Calculated properties

orthorhombic NbFe2B4 in Immm
functional: DFT-r2SCAN
ε_2 at 3 eV excluding the intraband (Drude) term: 15
ε_2 at 5 eV excluding the intraband (Drude) term: 11

triclinic Mg3Fe4V6O24 in P-1, (010) slab, outermost layer O (out of FeO3), subsurface FeO2 (out of FeO3) and V
functional: r²SCAN+U
local magnetic moment of the topmost Fe atoms: 3.78 μ_B

Fe4Pd5 in I4/mmm
functional: DFT-r2SCAN
⟨ε_2^inter⟩ (λ = 800–2500 nm): 33.3
mean absorption cross section per unit volume of a small sphere in water at wavelengths from 700 to 1350 nm: 4.5 μm² per μm³
mean absorption cross section per unit volume of a small sphere in water at wavelengths from 400 to 700 nm: 13.6 μm² per μm³

tetragonal Y2NiIr4Si3 in P-4m2
functional: DFT-r2SCAN
Y-4d N(E_F) per eV per Y atom: 0.51
Ni-3d N(E_F) per eV per Ni atom: 0.91
Ir-5d N(E_F) per eV per Ir atom: 0.35
Si-3p N(E_F) per eV per Si atom: 0.28

trigonal HfTi2Te6 in P-31m
functional: r²SCAN+D3(BJ)
atomic volume: 28.2 Å³ per atom

orthorhombic PtP2O6 in Pmna, p-type carriers
functional: r²SCAN + spin-orbit coupling
remark: The holes are so heavy that they may hop rather than move in bands, which the calculation assumes
Seebeck coefficient at 300 K and a carrier concentration of 1e+18 cm⁻³: 763 uV/K
Seebeck coefficient at 300 K and a carrier concentration of 1e+19 cm⁻³: 564 uV/K
Seebeck coefficient at 300 K and a carrier concentration of 1e+20 cm⁻³: 366 uV/K
Seebeck coefficient at 300 K and a carrier concentration of 1e+21 cm⁻³: 169 uV/K

rhombohedral Ti2Fe3Sb2 in R3m, at 300 K
functional: DFT-r2SCAN
phonon thermal conductivity: 10 W/(m·K)
lattice contribution to thermal conductivity in the isotopically pure limit: 10 W/(m·K)
κ_ph with boundary scattering for 100 nm grains: 6.7 W/(m·K)
phonon thermal diffusivity: 4.1 mm²/s
C_V/V: 2.50 MJ/(m³ K)
heat-capacity-weighted anharmonic phonon linewidth as a percentage of frequency: 0.48

orthorhombic ordered InAs0.25P0.75 in Amm2
functional: HSE06 + spin-orbit coupling
Seebeck coefficient along a at zero doping and T = 600 K: -583 uV/K
Seebeck coefficient along a at zero doping and T = 900 K: -373 uV/K
intrinsic b-axis thermopower at 600 K: -688 uV/K
intrinsic b-axis thermopower at 900 K: -429 uV/K
S_c (undoped, 600 K): -647 uV/K
S_c (undoped, 900 K): -408 uV/K